Simulation summary

DFT (r2SCAN) predicts that orthorhombic SnSO4 (stannous sulfate) in #62 has an optical dielectric constant of 3.40.

DFT (r2SCAN) predicts that Cs2RbTlF6 in Fm-3m has an optical dielectric constant of 2.25, a lowest optical phonon frequency at Γ of -65 cm-1 and a frequency of the highest optical mode at the Γ point (LO–TO splitting included) of 480 cm-1.

DFT (r2SCAN) gives BaB2Se6 in Cmce an optical dielectric constant of 5.93.

DFT (r2SCAN) predicts that orthorhombic Cs3PO4 (caesium phosphate) in #62 has an optical dielectric constant of 2.70, a lowest optical phonon frequency at Γ of 30 cm-1 and a frequency of the highest optical mode at the Γ point (LO–TO splitting included) of 1034 cm-1.

DFT (r2SCAN) gives tetragonal NaAcO2 in #141 an optical dielectric constant of 3.49, a frequency of the lowest-lying optical mode of 73 cm-1, a frequency of the highest optical mode at the Γ point (LO–TO splitting included) of 534 cm-1 and a Na vibrational wavenumber (in phase with its own images) of 168 cm-1.

DFT (r2SCAN) predicts that trigonal As2Te2IBr in #156 has an optical dielectric constant of 14.32.

DFT (r2SCAN) predicts that Cs2CaF4 in I4/mmm has an optical dielectric constant of 2.24, a frequency of the lowest-lying optical mode of 54 cm-1 and a highest vibrational frequency of 443 cm-1.

DFT (r2SCAN) predicts that CsCuMgS2 in I-4m2 has an optical dielectric constant of 4.57.